compound & symmetry & functional & result & lab value \\
\hline
Rb3NaCa2F9 & P-3m1 & DFT-r2SCAN & energy above hull 59 meV/atom; cohesive energy 4.25 eV/atom; states at Fermi level 0.84 per eV per atom; unenhanced Sommerfeld coefficient 29.6 mJ/(mol K²); density 3.36 g/cm³ & - \\
orthorhombic Y₂ZnGa₃ & Pmm2, #25 & DFT-r2SCAN & energy above hull 32 meV/atom; cohesive energy 3.73 eV/atom; states at Fermi level 0.49 per eV per atom; unenhanced Sommerfeld coefficient 6.96 mJ/(mol K²); density 6.18 g/cm³ & - \\
PrMg2 & Fd-3m & DFT-r2SCAN & energy above hull 7 meV/atom; states at Fermi level 0.91 per eV per atom; unenhanced Sommerfeld coefficient 6.42 mJ/(mol K²); density 3.80 g/cm³ & - \\
hexagonal ScCr₆P₄ & P6̄m2, #187 & DFT-r2SCAN & energy above hull 21 meV/atom; cohesive energy 4.12 eV/atom; states at Fermi level 0.32 per eV per atom; unenhanced Sommerfeld coefficient 8.2 mJ/(mol K²); density 5.24 g/cm³ & - \\
rhombohedral BaRhPt₂In₄ & R3̄m, #166 & DFT-r2SCAN & energy above hull 91 meV/atom; cohesive energy 4.17 eV/atom; states at Fermi level 0.48 per eV per atom; unenhanced Sommerfeld coefficient 9.04 mJ/(mol K²); density 9.78 g/cm³; formation energy with spin-orbit coupling -0.595 eV/atom & - \\
tetragonal CrCo₅P & P4/mmm, #123 & DFT-r2SCAN & energy above hull 226 meV/atom; cohesive energy 4.37 eV/atom; states at Fermi level 0.74 per eV per atom; unenhanced Sommerfeld coefficient 12.18 mJ/(mol K²); density 8.14 g/cm³ & - \\
tetragonal Ca₂Pd₃AuGa₄ & P4̄m2, #115 & DFT-r2SCAN & energy above hull 45 meV/atom; cohesive energy 3.84 eV/atom; states at Fermi level 0.50 per eV per atom; unenhanced Sommerfeld coefficient 11.7 mJ/(mol K²); density 7.56 g/cm³; formation energy with spin-orbit coupling -0.715 eV/atom & - \\
orthorhombic CoMnTe & Cmcm, #63 & r2SCAN+rVV10 & energy above hull 305 meV/atom; cohesive energy 3.73 eV/atom; states at Fermi level 0.59 per eV per atom; unenhanced Sommerfeld coefficient 4.14 mJ/(mol K²); density 7.03 g/cm³; formation energy with spin-orbit coupling -0.071 eV/atom & - \\
orthorhombic Hf₄RhCu₃ & Pmmm, #47 & DFT-r2SCAN & energy above hull 65 meV/atom; cohesive energy 5.63 eV/atom; states at Fermi level 0.84 per eV per atom; unenhanced Sommerfeld coefficient 15.84 mJ/(mol K²); density 12.43 g/cm³; formation energy with spin-orbit coupling -0.308 eV/atom & - \\
tetragonal Sc₃As & I4̄, #82 & DFT-r2SCAN & energy above hull 33 meV/atom; cohesive energy 4.54 eV/atom; states at Fermi level 0.81 per eV per atom; unenhanced Sommerfeld coefficient 7.68 mJ/(mol K²); density 4.08 g/cm³ & - \\
La2Cu3Ge & Fmmm & DFT-r2SCAN & energy above hull 45 meV/atom; cohesive energy 4.33 eV/atom; states at Fermi level 0.63 per eV per atom; unenhanced Sommerfeld coefficient 8.82 mJ/(mol K²); density 6.96 g/cm³ & - \\
filled skutterudite BaFe₄As₁₂ & - & DFT-r2SCAN & energy above hull 27 meV/atom; cohesive energy 3.50 eV/atom; states at Fermi level 0.04 per eV per atom; unenhanced Sommerfeld coefficient 1.7 mJ/(mol K²); density 7.07 g/cm³ & Sommerfeld coefficient = 62 mJ/(mol K²) (filled skutterudite) \\
Ba2AlNpS6 & Fm-3m & DFT-r2SCAN & energy above hull 126 meV/atom; cohesive energy 4.80 eV/atom; states at Fermi level 0.17 per eV per atom; unenhanced Sommerfeld coefficient 4.1 mJ/(mol K²); density 4.97 g/cm³; formation energy with spin-orbit coupling -1.835 eV/atom & - \\
hexagonal YPd₃Ga₂ & P6/mmm, #191 & DFT-r2SCAN & energy above hull 49 meV/atom; cohesive energy 4.49 eV/atom; states at Fermi level 0.53 per eV per atom; unenhanced Sommerfeld coefficient 7.44 mJ/(mol K²); density 8.67 g/cm³ & - \\
La4In3Ga & Pmm2 & DFT-r2SCAN & energy above hull 30 meV/atom; cohesive energy 3.86 eV/atom; states at Fermi level 0.57 per eV per atom; unenhanced Sommerfeld coefficient 10.80 mJ/(mol K²); density 6.29 g/cm³ & - \\
CeNiSn2 & Cmcm & DFT-r2SCAN & energy above hull 0.0 meV/atom; cohesive energy 4.42 eV/atom; states at Fermi level 0.55 per eV per atom; unenhanced Sommerfeld coefficient 5.20 mJ/(mol K²); density 7.84 g/cm³ & - \\
monoclinic Ti₆VMn₂ & C2/m, #12 & DFT-r2SCAN & energy above hull 66 meV/atom; cohesive energy 4.37 eV/atom; states at Fermi level 0.99 per eV per atom; unenhanced Sommerfeld coefficient 20.97 mJ/(mol K²); density 5.22 g/cm³ & - \\
tetragonal NbPdAuZn & P4mm, #99 & DFT-r2SCAN & energy above hull 67 meV/atom; cohesive energy 4.18 eV/atom; states at Fermi level 0.48 per eV per atom; unenhanced Sommerfeld coefficient 4.56 mJ/(mol K²); density 12.19 g/cm³; formation energy with spin-orbit coupling -0.334 eV/atom & - \\
orthorhombic AuGeTe & Pmn2₁, #31 & r2SCAN+rVV10 & energy above hull 38 meV/atom; cohesive energy 3.48 eV/atom; states at Fermi level 0.31 per eV per atom; unenhanced Sommerfeld coefficient 2.22 mJ/(mol K²); density 8.60 g/cm³; formation energy with spin-orbit coupling -0.023 eV/atom & - \\
Sn5SbTe4 & I4/mmm & r2SCAN+rVV10 & energy above hull 17 meV/atom; cohesive energy 3.23 eV/atom; states at Fermi level 0.24 per eV per atom; unenhanced Sommerfeld coefficient 5.8 mJ/(mol K²); density 6.59 g/cm³; formation energy with spin-orbit coupling -0.202 eV/atom & - \\
orthorhombic LaSc₅In₆ & Immm, #71 & DFT-r2SCAN & energy above hull 75 meV/atom; cohesive energy 3.70 eV/atom; states at Fermi level 0.57 per eV per atom; unenhanced Sommerfeld coefficient 16.0 mJ/(mol K²); density 6.13 g/cm³ & - \\
monoclinic Bi₄I & C2/m, #12 & r2SCAN+rVV10 & energy above hull 16 meV/atom; cohesive energy 2.45 eV/atom; states at Fermi level 0.28 per eV per atom; unenhanced Sommerfeld coefficient 3.30 mJ/(mol K²); density 8.59 g/cm³; formation energy with spin-orbit coupling -0.120 eV/atom & - \\
LaPdScSe3 & P21/m & DFT-r2SCAN & energy above hull 40 meV/atom; cohesive energy 5.05 eV/atom; states at Fermi level 0.04 per eV per atom; unenhanced Sommerfeld coefficient 0.48 mJ/(mol K²); density 6.43 g/cm³ & - \\
monoclinic Ba₃Zn₂Ga₂ & C2/m, #12 & DFT-r2SCAN & energy above hull 61 meV/atom; cohesive energy 2.42 eV/atom; states at Fermi level 0.78 per eV per atom; unenhanced Sommerfeld coefficient 12.81 mJ/(mol K²); density 5.00 g/cm³ & - \\
cubic Laves phase LaAl₂ & Fd3̄m, #227 & DFT-r2SCAN & energy above hull 0.0 meV/atom; cohesive energy 4.25 eV/atom; states at Fermi level 0.62 per eV per atom; unenhanced Sommerfeld coefficient 4.38 mJ/(mol K²); density 4.76 g/cm³ & Sommerfeld coefficient = 11.01 mJ/(mol K²) (cubic Laves, specific heat), density = 4.74 g/cm³ (X-ray density) \\
Sr3AuAl3Si2 & P-62m & DFT-r2SCAN & energy above hull 89 meV/atom; cohesive energy 3.67 eV/atom; states at Fermi level 0.15 per eV per atom; unenhanced Sommerfeld coefficient 3.15 mJ/(mol K²); density 4.80 g/cm³; formation energy with spin-orbit coupling -0.470 eV/atom & - \\
tetragonal IrAuZn₂ & P4/mmm, #123 & DFT-r2SCAN & energy above hull 3 meV/atom; cohesive energy 3.62 eV/atom; states at Fermi level 0.20 per eV per atom; unenhanced Sommerfeld coefficient 1.92 mJ/(mol K²); density 14.92 g/cm³; formation energy with spin-orbit coupling -0.237 eV/atom & - \\
monoclinic Y₆SbAs₃Se₂ & C2/m, #12 & r2SCAN+rVV10 & energy above hull 15 meV/atom; cohesive energy 5.50 eV/atom; states at Fermi level 0.29 per eV per atom; unenhanced Sommerfeld coefficient 8.0 mJ/(mol K²); density 5.73 g/cm³; formation energy with spin-orbit coupling -1.876 eV/atom & - \\
fcc La & - & DFT-r2SCAN & energy above hull 12 meV/atom; cohesive energy 3.92 eV/atom; states at Fermi level 1.97 per eV per atom; unenhanced Sommerfeld coefficient 4.64 mJ/(mol K²); density 6.25 g/cm³ & Sommerfeld coefficient = 11.5 mJ/(mol K²) (fcc), density = 6.19 g/cm³ (β (fcc, A1), phase stable above 310 C); La (P63/mmc): cohesive energy = 4.47 eV per atom (0 K) \\
tetragonal BaPtGe₂Si & I4mm, #107 & DFT-r2SCAN & energy above hull 54 meV/atom; cohesive energy 4.68 eV/atom; states at Fermi level 0.33 per eV per atom; unenhanced Sommerfeld coefficient 3.85 mJ/(mol K²); density 8.02 g/cm³; formation energy with spin-orbit coupling -0.646 eV/atom & - \\
tetragonal Co₅PdPt₂ & I4/mmm, #139 & DFT-r2SCAN & energy above hull 72 meV/atom; cohesive energy 4.92 eV/atom; states at Fermi level 0.94 per eV per atom; unenhanced Sommerfeld coefficient 17.76 mJ/(mol K²); density 12.93 g/cm³; formation energy with spin-orbit coupling -0.031 eV/atom & - \\
orthorhombic SrIrPdAl₅ & Imm2, #44 & DFT-r2SCAN & energy above hull 27 meV/atom; cohesive energy 4.57 eV/atom; states at Fermi level 0.40 per eV per atom; unenhanced Sommerfeld coefficient 7.60 mJ/(mol K²); density 5.72 g/cm³; formation energy with spin-orbit coupling -0.694 eV/atom & - \\